[r2SCAN+rVV10] cubic Ge(110) with a hexagonal AgCoO2(10-10) overlayer: ideal work of separation = 1.29 J m-2, shortest nearest-neighbour distance across the interface = 1.91 Å, interface dipole = 0.0966 eV
[r2SCAN+rVV10] tetragonal ZnGa2S4(100) with a hexagonal AlN(11-20) overlayer: ideal work of separation = 0.476 J m-2, shortest nearest-neighbour distance across the interface = 2.41 Å, interface dipole = 0.544 eV
[r2SCAN+rVV10] spinel ZnRh2O4(111) with a 1T'-MoTe2(001) overlayer (remark: this method failed a lab check: work of separation): ideal work of separation = 1.29 J m-2
[r2SCAN+rVV10] hexagonal Na3As(10-10) with a cubic BeS(110) overlayer, coincidence cell 2: ideal work of separation = 0.383 J m-2, shortest nearest-neighbour distance across the interface = 2.42 Å, interface dipole = 1.67 eV
[r2SCAN+rVV10] trigonal BaMg2As2(0001) with a rhombohedral CaPtF6(01-12) overlayer: ideal work of separation = 2.08 J m-2, shortest nearest-neighbour distance across the interface = 1.87 Å, interface dipole = 1.48 eV
[r2SCAN+rVV10] hexagonal CdSe(10-10) with a cubic SrO(100) overlayer, coincidence cell 2: ideal work of separation = 0.615 J m-2, shortest nearest-neighbour distance across the interface = 2.22 Å, interface dipole = -2.00 eV
[r2SCAN+rVV10] rhombohedral KBrO3(11-20) with a fcc Au(111) overlayer (remark: this method failed a lab check: work of separation): ideal work of separation = 0.393 J m-2
[r2SCAN+rVV10] interface between Ag(001) and TaN-terminated ε-TaN-structured TaN(0001): ideal work of separation = 1.57 J m-2, interfacial work of adhesion (bounded above by 2γ of the metal) = 1.57 J m-2, contact angle (CA) = 77.6 deg, interfacial distance = 2.34 Å
[r2SCAN+rVV10] orthorhombic BeSiN2(010) with a tetragonal TeO2(101) overlayer: ideal work of separation = 1.81 J m-2, shortest nearest-neighbour distance across the interface = 1.69 Å, interface dipole = -1.75 eV
[r2SCAN+rVV10] orthorhombic Ca3VN3(010) with a fcc Pt(111) overlayer (remark: this method failed a lab check: work of separation): ideal work of separation = 2.11 J m-2
[r2SCAN+rVV10] tetragonal Ca3BN3(110) with a rhombohedral ZnPtF6(01-12) overlayer: ideal work of separation = 1.43 J m-2, shortest nearest-neighbour distance across the interface = 2.22 Å
[r2SCAN+rVV10] I4/mmm MoSi2(001) on P3121 B2O3(01-11) (remark: this method failed a lab check: work of separation): ideal work of separation = 0.70 J m-2
[r2SCAN+rVV10] orthorhombic NiSi(111) with a TaN(10-10) (P-6m2) overlayer: ideal work of separation = 2.28 J m-2, shortest nearest-neighbour distance across the interface = 1.79 Å, contact potential difference Φ(TaN) − Φ(NiSi) = 0.90 eV
[r2SCAN+rVV10] Ru(0001) on ThO2(110) (fluorite structure) (remark: this method failed a lab check: a work of adhesion's change between two substrates): ideal work of separation = 1.15 J m-2, interfacial work of adhesion (bounded above by 2γ of the metal) = 1.15 J m-2, contact angle (CA) = 130 deg
[r2SCAN+rVV10] R-3c LaAlO3(11-20) on F-43m ZnTe(110): ideal work of separation = 0.669 J m-2, shortest nearest-neighbour distance across the interface = 1.97 Å, interface dipole = -0.807 eV
[r2SCAN+rVV10] K(110) on Al-ended V2AlC(0001) (211 MAX structure): ideal work of separation = 0.85 J m-2, interfacial work of adhesion (bounded above by 2γ of the metal) = 0.26 J m-2, contact angle (CA) = 0 deg, interfacial distance = 3.15 Å